1. monoclinic Cs6Au3BrCl2 (space group C2/m): r2SCAN+rVV10 5p-projected electron count per Cs site in the occupied bands 6.0, DOS-weighted average of E − E_VBM over occupied Cs 5p states -7.38 eV, 5d-projected electron count per Au site in the occupied bands 10, DOS-weighted average of E − E_VBM over occupied Au 5d states -1.13 eV, 4p-projected electron count per Br site in the occupied bands 5.8, DOS-weighted average of E − E_VBM over occupied Br 4p states -1.48 eV
2. rhombohedral La2CCl (space group R-3m): DFT (r2SCAN) 5d-projected electron count per La site in the occupied bands 2.0, La 5d-band center vs. EF (occupied states) -2.42 eV, 4f-projected electron count per La site in the occupied bands 0.2, La 4f-band center vs. EF (occupied states) -2.21 eV, 2p-projected electron count per C site in the occupied bands 3.1, C 2p-band center vs. EF (occupied states) -1.66 eV